First-principles data

Ca<sub>3</sub>SeO<sub>6</sub> (P2<sub>1</sub>/c, monoclinic)
functional: DFT-HSE06
computed E<sub>g</sub>^dir: 5.02 eV
bandgap calculated with spin–orbit coupling (SOC): 4.81 eV

InAgSeS (I2<sub>1</sub>2<sub>1</sub>2<sub>1</sub>, orthorhombic)
functional: DFT-HSE06
computed E<sub>g</sub>^dir: 1.22 eV

PuCuBaSe<sub>3</sub> (Cmcm, orthorhombic)
functional: DFT-HSE06
computed E<sub>g</sub>^dir: 1.29 eV

HfLaSbO<sub>5</sub> (P2<sub>1</sub>/c, monoclinic)
functional: r2SCAN+rVV10
computed E<sub>g</sub>^dir: 3.26 eV